Simulation summary

According to DFT-PBE, scheelite-type BaWO$_4$ has a unit cell volume of 416.4 Å³, a number of atoms in the cell of 24 and a volume per atom of 17.35 Å³.
According to r2SCAN+D3(BJ), 1T-TaS$_2$ has a unit cell volume of 57.97 Å³ and a number of atoms in the cell of 3.
At the r2SCAN+rVV10 level, monoclinic NaSbS$_2$ shows a unit cell volume of 378.4 Å³ and a number of atoms in the cell of 16.
At the WC level, Ga$_3$BP$_4$ (Amm2) shows a unit cell volume of 290.4 Å³, a number of atoms in the cell of 16 and a volume per atom of 18.15 Å³.